First-principles data

orthorhombic Ta3O2 (Aem2) by r2SCAN meta-GGA => bulk modulus 203 GPa
monoclinic Y4Al5Si2 (P2/m) by r2SCAN meta-GGA => resistivity times mean free path along worst axis 27.6 ×10⁻¹⁶ Ω m²
PbSn3Te4 (Cmmm), electrons by r²SCAN with spin–orbit coupling (remark: The undoped crystal's own electrons and holes change the coefficient by 10 μV/K or more up to 10¹⁹ per cm³ at 300 K, up to 10¹⁹ at 600 K and up to 10²⁰ at 900 K, and the second set's often at heavier doping and lower temperature too. Those values, of which some even have their sign reversed, hang on the gap, and on giving electrons and holes the same relaxation time. r2SCAN usually makes a gap too narrow. HSE06 gives these bands a gap of 0.05 eV) => Seebeck coefficient at 900 K (doping 1e+18 per cm³) 63 μV/K, Seebeck coefficient at 900 K (doping 1e+19 per cm³) 18 μV/K, Seebeck coefficient at 900 K (doping 1e+20 per cm³) -180 μV/K, Seebeck coefficient at 900 K (doping 1e+21 per cm³) -129 μV/K
orthorhombic Ca2Pt4Al3 (Cmce) by r2SCAN meta-GGA => bulk modulus 125 GPa
(010) orthorhombic Pt3Si surface (Pnma), top layer Pt, then PtSi by r2SCAN meta-GGA => surface energy 1.66 J/m2
rhombohedral La2Mg7 (R-3m) by r2SCAN meta-GGA => colour CIELAB (L*) 84, colour CIELAB (a*) 1, colour CIELAB (b*) 6, colour CIELAB (C*) 6
trigonal Ba3SnGe2O8 (P-3m1) by r2SCAN meta-GGA => energy above hull 122 meV/atom, cohesive energy 5.18 eV/atom, density 5.69 g/cm³, formation energy with spin-orbit coupling -2.335 eV/atom
orthorhombic Ti3Pt3GeSi2 (Imm2) by WC (remark: doubtful: it includes the strain energy of another functional's geometry) => formation energy -0.94 eV/atom
Li3NbO4 (P2/c), Li vacancy, site 2f at 0.5 0.87 0.25, in the growth that favours it most by r²SCAN with HSE06 band edges (remark: further charges may be stable) => formation energy with Fermi level at valence band top (charge +1) 1.37 eV, formation energy with Fermi level at valence band top (charge 0) 2.03 eV, formation energy with Fermi level at valence band top (charge -1) 3.09 eV
TbNiGa (Pnma) by r2SCAN meta-GGA => states at the Fermi level 0.59 per eV per atom
triclinic Sr2Co(SeO3)3 (P-1) by r²SCAN+U => magnetic moment 0.00 μB/atom
ZB GaAs, Si dopant on an As site next to a Se dopant on an As site (SiAs–SeAs) by r2SCAN meta-GGA => lowest energy found relative to the nearest pair (charge 0, 5.67 Å apart) 0.08 eV
monoclinic KPrSiS4 (P21), for T = 600 K by r²SCAN+rVV10 => median free path (heat carriers) 6.4 nm, median speed (heat carriers) 2.0 km/s, median lifetime (heat carriers) 3.0 ps
rutile MnF2 by r2SCAN meta-GGA => bulk modulus 97 GPa [expt.: bulk modulus = 89 GPa (rutile, ultrasonic)]
tetragonal Fe3Co (P4/mmm) by r2SCAN meta-GGA => volume 11.5 Å³/atom
ZnIn12Bi3 (P4/mmm) by r2SCAN meta-GGA => permittivity at 633 nm (ε1) -29, permittivity at 633 nm (ε2) 23
orthorhombic La3RuAu2 (Cmmm) by r2SCAN meta-GGA => mean Bader basin volume (La) 22.1 Å³, mean Bader basin volume (Ru) 26.5 Å³, mean Bader basin volume (Au) 29.7 Å³
tetragonal GaOF (P41212), electrons in the conduction band by r²SCAN with spin–orbit coupling => highest power factor over relaxation time (300 K) 2.5 ×10¹⁰ W/(m K² s), highest power factor over relaxation time (600 K) 7.1 ×10¹⁰ W/(m K² s), highest power factor over relaxation time (900 K) 13 ×10¹⁰ W/(m K² s)
Ca3SnV4(PO4)8 (Cm) by HSE06 hybrid DFT => calculated band gap 2.47 eV
non-crystalline Al2MgO4, Rh dopant on a Mg site (RhMg), ⟨…⟩ over sites by r2SCAN meta-GGA (remark: the same calculation in HSE06 failed its lab check; a learned potential made the glass) => transition level above valence band (+2/+1) 0.11 eV, transition level above valence band (+1/0) 1.75 eV, transition level above valence band (0/-1) 2.93 eV
tetragonal Mg3CdTe4 (P-4m2), electrons in the conduction band by HSE06 with spin–orbit coupling => Seebeck coefficient at 600 K (doping 1e+18 per cm³) -361 μV/K, Seebeck coefficient at 600 K (doping 1e+19 per cm³) -176 μV/K, Seebeck coefficient at 600 K (doping 1e+20 per cm³) -56 μV/K
CdZn2S3 (Cc), interstitial H by HSE06 hybrid DFT => transition level above valence band (+1/-1) 2.12 eV, transition level below conduction band (+1/-1) 0.70 eV
C10H11NO3S (P-1) by r²SCAN+rVV10 => elastic constant (C45) -1.8 GPa, elastic constant (C46) 0.3 GPa, elastic constant (C56) 0.3 GPa
orthorhombic OsGa2 (Fddd), neutral Ga vacancy (VGa), in the gallium-rich limit, using a cell of 36 atoms by r2SCAN meta-GGA => formation energy 2.81 eV
orthorhombic BaSrPd2 (Pmc21) by r2SCAN meta-GGA => field gradient Vzz (Ba) -6.22 ×10²¹ V/m², field gradient's asymmetry (Ba) 0.42, quadrupole coupling size (Ba) 35.5 MHz, highest NQR line (Ba) 18.3 MHz, field gradient Vzz (Sr) -5.15 ×10²¹ V/m², field gradient's asymmetry (Sr) 0.49
cubic GaAl3N4 (P-43m), +0.75% (001) biaxial strain by GGA-PBEsol => lowest optical phonon at the zone centre (negative if imaginary) 241.1 cm⁻¹, mean lattice thermal conductivity at 300 K 113.6 W/(m K), lattice thermal conductivity across the c axis at 300 K 113.7 W/(m K), lattice thermal conductivity along the c axis at 300 K 113.4 W/(m K), mean lattice thermal conductivity at 300 K with a single isotope of each element 118.9 W/(m K)
cubic Cu2ZnO4 (Fd-3m) by r2SCAN meta-GGA => other spins edge below the valence band top 0.36 eV, other spins edge above the conduction band bottom 3.38 eV
InGa2AlO6 (C2/c) by r2SCAN meta-GGA => strongest infrared line 601 cm-1, strongest infrared line's intensity 1193 km/mol, total infrared intensity 6723 km/mol, highest polar longitudinal frequency 817 cm-1
Ca4Al2Si2O11 (C2), at 300 K by r2SCAN meta-GGA => lattice thermal conductivity within one 100 nm grain (a) 3.3 W/(m K), lattice thermal conductivity within one 100 nm grain (b) 2.8 W/(m K), lattice thermal conductivity within one 100 nm grain (c) 3.0 W/(m K)
TlAlP2S7 (C2) by r2SCAN meta-GGA => energy above hull 1 meV/atom, cohesive energy 3.58 eV/atom, density 3.28 g/cm³, formation energy with spin-orbit coupling -0.554 eV/atom
monoclinic Rb6InP3S14 (C2/c), As dopant on a S site (AsS), 8f (0.13, 0.39, 0.24), growth conditions giving the lowest defect formation energy by r²SCAN+rVV10 with HSE06 band edges => formation energy with Fermi level in mid gap 0.85 eV
monoclinic SrSeO3 (P21/c), Cl dopant on an O site (ClO), 4e (0.35, -0.06, 0.77), under optimal growth conditions for forming this defect by r²SCAN+rVV10 with HSE06 band edges => formation energy with Fermi level at valence band top (charge +1) -0.31 eV, formation energy with Fermi level at valence band top (charge 0) 2.17 eV, formation energy with Fermi level at valence band top (charge -1) 5.26 eV